Calculated properties

formula & space group & method & remark & energy of mixing from SrO and SrSe in the Fm-3m structure [meV/atom] \\
\hline
Sr$_{2}$SeO & P4/mmm & PBE & doubtful: the cell and its end members may not have kept one structure & 339.8 \\
Sr$_{4}$Se$_{3}$O & Pm$\bar{3}$m & WC & doubtful: the cell and its end members may not have kept one structure & 225.3 \\